Computed values

* intermetallic Ti3Mn2Ru in P4/mmm: r²SCAN principal component of the electric field gradient at the manganese site -0.07 ×10²¹ V/m², Mn quadrupolar asymmetry parameter ηQ 0.00, magnitude of CQ(Mn) 0.544 MHz, maximum manganese nuclear quadrupole resonance (NQR) frequency 0.163 MHz, principal component of the electric field gradient at the ruthenium site 0.49 ×10²¹ V/m², Ru quadrupolar asymmetry parameter ηQ 0.00
* CsYCoS3 (cesium yttrium cobalt sulfide) in Cmcm: r²SCAN+rVV10 principal component of the electric field gradient at the cesium site 6.79 ×10²¹ V/m², Cs quadrupolar asymmetry parameter ηQ 0.69, magnitude of CQ(Cs) 0.563 MHz, maximum cesium nuclear quadrupole resonance (NQR) frequency 0.114 MHz, principal component of the electric field gradient at the yttrium site 3.88 ×10²¹ V/m², Y quadrupolar asymmetry parameter ηQ 0.29
* MgAg2In2 in Pmmn: r²SCAN principal component of the electric field gradient at the magnesium site -0.82 ×10²¹ V/m², Mg quadrupolar asymmetry parameter ηQ 0.72, magnitude of CQ(Mg) 3.94 MHz, maximum magnesium nuclear quadrupole resonance (NQR) frequency 1.09 MHz
* CoMn2O4 in I41/amd: r²SCAN+U principal component of the electric field gradient at the cobalt site -1.76 ×10²¹ V/m², Co quadrupolar asymmetry parameter ηQ 0.22, magnitude of CQ(Co) 17.9 MHz, maximum cobalt nuclear quadrupole resonance (NQR) frequency 3.82 MHz, principal component of the electric field gradient at the manganese site 1.72 ×10²¹ V/m², Mn quadrupolar asymmetry parameter ηQ 0.49
* intermetallic Ti4NiRh3 in P4/mmm: r²SCAN principal component of the electric field gradient at the nickel site 2.13 ×10²¹ V/m², Ni quadrupolar asymmetry parameter ηQ 0.00, magnitude of CQ(Ni) 8.35 MHz, maximum nickel nuclear quadrupole resonance (NQR) frequency 4.17 MHz
* SnP2S6 in R3: r²SCAN+rVV10 principal component of the electric field gradient at the tin site -1.59 ×10²¹ V/m², Sn quadrupolar asymmetry parameter ηQ 0.00
* intermetallic Y3Fe7Al2 in R-3m: r²SCAN principal component of the electric field gradient at the aluminum site -2.67 ×10²¹ V/m², Al quadrupolar asymmetry parameter ηQ 0.00, magnitude of CQ(Al) 9.46 MHz, maximum aluminum nuclear quadrupole resonance (NQR) frequency 2.84 MHz
* NaPd6Si4 (sodium palladium silicide) in P-6m2: r²SCAN principal component of the electric field gradient at the sodium site -0.37 ×10²¹ V/m², Na quadrupolar asymmetry parameter ηQ 0.00, magnitude of CQ(Na) 0.921 MHz, maximum sodium nuclear quadrupole resonance (NQR) frequency 0.461 MHz
* ScFeB4 (scandium iron boride) in Pbam: r²SCAN principal component of the electric field gradient at the scandium site -1.00 ×10²¹ V/m², Sc quadrupolar asymmetry parameter ηQ 0.26, magnitude of CQ(Sc) 5.33 MHz, maximum scandium nuclear quadrupole resonance (NQR) frequency 1.13 MHz, principal component of the electric field gradient at the iron site 3.16 ×10²¹ V/m², Fe quadrupolar asymmetry parameter ηQ 0.38
* intermetallic ScHfNi10 in Pmmm: r²SCAN principal component of the electric field gradient at the scandium site 4.12 ×10²¹ V/m², Sc quadrupolar asymmetry parameter ηQ 0.04, magnitude of CQ(Sc) 21.9 MHz, maximum scandium nuclear quadrupole resonance (NQR) frequency 4.70 MHz, principal component of the electric field gradient at the hafnium site 25.2 ×10²¹ V/m², Hf quadrupolar asymmetry parameter ηQ 0.05
* Ba4SbAsO in I4mm: r²SCAN+rVV10 principal component of the electric field gradient at the antimony site -5.28 ×10²¹ V/m², Sb quadrupolar asymmetry parameter ηQ 0.00, magnitude of CQ(Sb) 69.3 MHz, maximum antimony nuclear quadrupole resonance (NQR) frequency 20.8 MHz, principal component of the electric field gradient at the arsenic site -3.43 ×10²¹ V/m², As quadrupolar asymmetry parameter ηQ 0.00
* Ca2YbSb2 (calcium ytterbium antimonide) in P-3m1: r²SCAN+rVV10 principal component of the electric field gradient at the calcium site 0.89 ×10²¹ V/m², Ca quadrupolar asymmetry parameter ηQ 0.00, magnitude of CQ(Ca) 0.880 MHz, maximum calcium nuclear quadrupole resonance (NQR) frequency 0.189 MHz, principal component of the electric field gradient at the antimony site 1.36 ×10²¹ V/m², Sb quadrupolar asymmetry parameter ηQ 0.00